DFT results

a CaSi contact on Si (110), with segregated In was studied in r²SCAN with HSE06 band edges (remark: this method failed its lab check), where its Schottky barrier height for electrons equals 0.63 eV and its Schottky barrier height for holes equals 0.49 eV.
Within r2SCAN meta-GGA, the Mn13Ge2(100) surface in P-1 is found to have an E_vac − EF of 4.40 eV.
Within r2SCAN meta-GGA, MgNiSb in Pnma is found to have a volume of 18.2 Å^3/atom.
Sn3Ag5Ba2 in Ibam was studied in r2SCAN meta-GGA, where its average Bader charge of Ba equals 1.30 e, its average Bader charge of Ag equals -0.41 e and its average Bader charge of Sn equals -0.19 e.